Calculations on A15 V$_3$Co with r2SCAN meta-GGA yield a heat capacity C$_p$ at 300 K of 92.4 J/(mol K), a specific heat c at T = 300 K of 0.437 J/(g K) and an electronic heat capacity of 2.0 J/(mol K).
With r2SCAN meta-GGA, we obtain for D03 Ta3W in Fm-3m a heat capacity C$_p$ at 300 K of 100.0 J/(mol K), a specific heat c at T = 300 K of 0.138 J/(g K) and an electronic heat capacity of 2.8 J/(mol K).
Calculations on PtIn$_2$ in Fm$\bar{3}$m, #225 with r2SCAN meta-GGA yield a heat capacity C$_p$ at 300 K of 75.3 J/(mol K), a specific heat c at T = 300 K of 0.177 J/(g K) and an electronic heat capacity of 0.9 J/(mol K).
Calculations on Sc3MgN in Pm-3m with r2SCAN meta-GGA yield a heat capacity C$_p$ at 300 K of 113.0 J/(mol K), a specific heat c at T = 300 K of 0.654 J/(g K) and an electronic heat capacity of 2.5 J/(mol K).
With r2SCAN meta-GGA, we obtain for Ca$_2$Rh$_5$B$_4$ in Fmmm, #69 a heat capacity C$_p$ at 300 K of 234 J/(mol K), a specific heat c at T = 300 K of 0.367 J/(g K) and an electronic heat capacity of 2 J/(mol K).
With r2SCAN meta-GGA, we obtain for V$_3$S$_4$ in P6$_3$/m, #176 a heat capacity C$_p$ at 300 K of 157.5 J/(mol K), a specific heat c at T = 300 K of 0.560 J/(g K) and an electronic heat capacity of 2.1 J/(mol K).
With r2SCAN meta-GGA, we obtain for TaW in Fd$\bar{3}$m, #227 a heat capacity C$_p$ at 300 K of 49.2 J/(mol K), a specific heat c at T = 300 K of 0.135 J/(g K) and an electronic heat capacity of 1.0 J/(mol K).
Calculations on ZrTiAs in I4/mmm with r2SCAN meta-GGA yield a heat capacity C$_p$ at 300 K of 70.8 J/(mol K), a specific heat c at T = 300 K of 0.331 J/(g K) and an electronic heat capacity of 1.2 J/(mol K).
When CoSi (P213) is measured, the heat capacity is 43.6 J/(mol K) (298 K). Calculations on ε-CoSi with r2SCAN meta-GGA yield a heat capacity C$_p$ at 300 K of 43.2 J/(mol K), a specific heat c at T = 300 K of 0.496 J/(g K) and an electronic heat capacity of 0.4 J/(mol K).
Calculations on Mn$_3$InC in Pm$\bar{3}$m, #221 with r2SCAN meta-GGA yield a heat capacity C$_p$ at 300 K of 111.0 J/(mol K), a specific heat c at T = 300 K of 0.381 J/(g K) and an electronic heat capacity of 1.5 J/(mol K).
In the lab, Fe (Im-3m) shows a heat capacity of 25.1 J/(mol K) (α, bcc, 298 K). With r2SCAN meta-GGA, we obtain for bcc Fe in Im$\bar{3}$m, #229 a heat capacity C$_p$ at 300 K of 23.8 J/(mol K), a specific heat c at T = 300 K of 0.426 J/(g K) and an electronic heat capacity of 0.5 J/(mol K).
Experimentally, MnB (Pnma) has a heat capacity of 35.8 J/(mol K) (orthorhombic, 298.15 K). With r2SCAN meta-GGA, we obtain for FeB-type MnB in Pnma a heat capacity C$_p$ at 300 K of 35.6 J/(mol K), a specific heat c at T = 300 K of 0.543 J/(g K) and an electronic heat capacity of 0.4 J/(mol K).
Calculations on B33 HfPt with r2SCAN meta-GGA yield a heat capacity C$_p$ at 300 K of 50.0 J/(mol K), a specific heat c at T = 300 K of 0.134 J/(g K) and an electronic heat capacity of 0.6 J/(mol K).
With r2SCAN meta-GGA, we obtain for LaCoAl$_4$ in Pmma, #51 a heat capacity C$_p$ at 300 K of 136.8 J/(mol K), a specific heat c at T = 300 K of 0.448 J/(g K) and an electronic heat capacity of 1.2 J/(mol K).
In experiments on Nb2AlC (P63/mmc), the heat capacity is 86 J/(mol K) (ceramic, 298 K). With r2SCAN meta-GGA, we obtain for Nb$_2$AlC MAX phase in P6$_3$/mmc, #194 a heat capacity C$_p$ at 300 K of 82.4 J/(mol K), a specific heat c at T = 300 K of 0.367 J/(g K) and an electronic heat capacity of 1.2 J/(mol K).
Calculations on Y$_5$Ni$_2$Bi in I4/mcm, #140 with r2SCAN meta-GGA yield a heat capacity C$_p$ at 300 K of 204.8 J/(mol K), a specific heat c at T = 300 K of 0.266 J/(g K) and an electronic heat capacity of 5.6 J/(mol K).
Calculations on LaRu$_3$B$_2$ in P6/mmm, #191 with r2SCAN meta-GGA yield a heat capacity C$_p$ at 300 K of 134.4 J/(mol K), a specific heat c at T = 300 K of 0.289 J/(g K) and an electronic heat capacity of 3.0 J/(mol K).
Calculations on ScGe$_2$ in Cmcm, #63 with r2SCAN meta-GGA yield a heat capacity C$_p$ at 300 K of 72.9 J/(mol K), a specific heat c at T = 300 K of 0.384 J/(g K) and an electronic heat capacity of 0.9 J/(mol K).
Calculations on orthorhombic SrRuO$_3$ with r2SCAN meta-GGA yield a heat capacity C$_p$ at 300 K of 104.5 J/(mol K), a specific heat c at T = 300 K of 0.442 J/(g K) and an electronic heat capacity of 1.0 J/(mol K).
Calculations on NbNiB$_2$ in Pnma, #62 with r2SCAN meta-GGA yield a heat capacity C$_p$ at 300 K of 74.4 J/(mol K), a specific heat c at T = 300 K of 0.430 J/(g K) and an electronic heat capacity of 0.8 J/(mol K).
With r2SCAN meta-GGA, we obtain for Co$_2$FeAl in Fm$\bar{3}$m, #225 a heat capacity C$_p$ at 300 K of 89.6 J/(mol K), a specific heat c at T = 300 K of 0.447 J/(g K) and an electronic heat capacity of 0.8 J/(mol K).
With r2SCAN meta-GGA, we obtain for Y$_2$Ir$_2$O$_7$ in Fd$\bar{3}$m, #227 a heat capacity C$_p$ at 300 K of 216 J/(mol K), a specific heat c at T = 300 K of 0.319 J/(g K) and an electronic heat capacity of 2 J/(mol K).
With r2SCAN meta-GGA, we obtain for NiPdGe in P4/nmm a heat capacity C$_p$ at 300 K of 72.3 J/(mol K), a specific heat c at T = 300 K of 0.304 J/(g K) and an electronic heat capacity of 0.3 J/(mol K).